Simulation summary

Calculations on apatite-type V₃Sr₅O₁₂Br with r²SCAN yield a hole effective mass mh* in the (001) plane of 10 m0 and a mh* (∥ c) of 2.0 m0.

With r2SCAN shifted to the HSE06 gap, we obtain for Ta₃NpTl₂O₁₂ in R3̄m a refractive index n (λ → ∞) of 2.15, an ε∞ of 4.62, an index of refraction n for 589 nm light of 2.24, a static electronic birefringence of 0.015, a birefringence value (Δn) at λ = 589 nm of 0.027 and a direct optical absorption onset E_onset at 1 μm⁻¹ of 3.45 eV.

With r²SCAN, we obtain for a (1 0 1) slab of cupromolybdite (Mo₂Cu₃O₉) a r2SCAN-calculated energy of nondissociative adsorption of H₂ of -0.10 eV.

Calculations on Zn₃Bi₂O₆ in I4̄3m with HSE yield a net magnetic moment μ of 0.0 Bohr magnetons per atom.

Calculations on olivine-type Ca₂GeO₄(100) with a TiO₂(101) (P4₂/mnm) overlayer with r2SCAN+rVV10 yield a work per unit area to separate the interface into two free surfaces of 0.833 J/m², a shortest interatomic distance across the interface of 1.94 angstrom and an interfacial dipole energy of 2.90 eV.

With r2SCAN+rVV10, we obtain for Bi₂Ba₂S₅ in C2/m a density of states effective mass for electrons of 0.81 m0, a conduction band effective density of states Nc at 300 K of 1.8e+19 cm^-3, a gap to the next-higher conduction band of 0.63 eV, an effective mass of holes of 0.47 m0, a density of states effective mass of holes of 1.8 m0 and a 300 K effective density of valence-band states NV of 5.8e+19 cm^-3.

With PBEsol+DMFT, we obtain for PtMn₃ in P6₃/mmc a largest screened d-shell local moment in the paramagnetic phase of 0.264 μB, an instantaneous d-shell moment (maximum over sites) of 2.083 μB and a quasiparticle mass renormalisation of 1.462.

With r2SCAN+U+rVV10, we obtain for FeAg₂Br₄ in I4̄2m a density of states effective mass for electrons of 0.48 m0, a conduction band effective density of states Nc at 300 K of 8.4e+18 cm^-3, an energy distance to the next-lowest conduction band with the same spin orientation of 0.28 eV, an effective mass of holes of 1.9 m0, a density of states effective mass of holes of 2.5 m0 and a 300 K effective density of valence-band states NV of 1e+20 cm^-3.

With PET-OMat-S (machine-learned potential), we obtain for B20 RuGe in P2₁3 (uniaxial [001] strain of -2%) (remark: without LO-TO splitting) an ω_max(Γ) of 290 cm⁻¹.

Calculations on a (0 0 1)-oriented NbTiBiO₆ surface in Pna2₁ with r2SCAN+rVV10 yield a surface energy per unit area of 1.0 J/m².

Calculations on AlTa₄C₃ MAX phase (for T = 600 K) with r²SCAN yield a cubic anharmonic force as a percentage of the harmonic force at classical thermal displacements of 17, a percent of heat-carrying phonon scattering due to four-phonon processes of 19 and a Wigner coherence term as a percentage of total κL of 1.

With r²SCAN, we obtain for K₃SiNO₃F₆ in P6₃/mmc an EFG Vzz (Si) of 0.016 ×10²¹ V/m², an asymmetry parameter η of the Si EFG tensor of 0.00, an EFG Vzz (N) of -0.36 ×10²¹ V/m², an asymmetry parameter η of the N EFG tensor of 0.00, a N quadrupolar coupling magnitude of 0.180 MHz and a highest N NQR frequency of 0.135 MHz.